First-principles data

* RbRu(NH3)6(ClO4)2Cl2 in R-3: r²SCAN+rVV10 distance to the convex hull 399 meV per atom, energy of cohesion 3.34 eV/atom, calculated density 2.38 g cm⁻³
* Ag3CrO4F in P-43m: r2SCAN meta-GGA distance to the convex hull 12 meV per atom, energy of cohesion 3.86 eV/atom, calculated density 5.97 g cm⁻³